Within r2SCAN meta-GGA, monoclinic Pd$_3$Te$_2$Se$_2$ (#12) is found to have a 4d-projected local density of states at the Fermi level per eV per palladium atom of 0.33, a 5s-projected local density of states at the Fermi level per eV per tellurium atom of 0.031, a 5p-projected local density of states at the Fermi level per eV per tellurium atom of 0.57 and a 4p-projected local density of states at the Fermi level per eV per selenium atom of 0.39.